Calculated properties

ZnRuCo2N (P4/mmm, No. 123) by DFT (r2SCAN) -> elastic constant (C11) 364 GPa, elastic constant (C12) 166 GPa, elastic constant (C13) 124 GPa, elastic constant (C33) 469 GPa, elastic constant (C44) 96.8 GPa, elastic constant (C66) 107 GPa
Hf3Pd4P3 (Pnma) by DFT (r2SCAN) -> elastic constant (C11) 260 GPa, elastic constant (C12) 156 GPa, elastic constant (C13) 119 GPa, elastic constant (C22) 266 GPa, elastic constant (C23) 153 GPa, elastic constant (C33) 279 GPa
Cu5CoSc6 (Immm, No. 71) by DFT (r2SCAN) -> largest atomic moment 1.35 μB, magnetisation 0.00 T, size of the spin polarisation at Fermi level 0.00 %, lead of parallel spins over the best other order -20 meV per magnetic atom
GaIr4Zr2Si3 (P-4m2, No. 115) by DFT (r2SCAN) -> permittivity at 633 nm (ε1) 8.4, permittivity at 633 nm (ε2) 15
Pd3MnTe8 (C2/m, No. 12) by r2SCAN+rVV10 -> electrons per atom (filled shells, Te 5p) 4.2, band centre from the Fermi level (filled shells, Te 5p) -3.34 eV
MnSrSbF (P4/nmm, No. 129) by DFT (r2SCAN) -> field gradient Vzz (F) -0.52 ×10²¹ V/m², field gradient's asymmetry (F) 0.00
Al3Pd2La (P6/mmm, No. 191) by hybrid DFT (HSE06) -> formation energy -1.0 eV per atom
Zr2Ru5GaB2 (P4/mbm) by DFT (r2SCAN) -> electrons per atom (filled shells, Zr 4d) 2.8, band centre from the Fermi level (filled shells, Zr 4d) -2.66 eV, electrons per atom (filled shells, Ru 4d) 7.3, band centre from the Fermi level (filled shells, Ru 4d) -2.50 eV, electrons per atom (filled shells, Ga 4s) 1.1, band centre from the Fermi level (filled shells, Ga 4s) -7.09 eV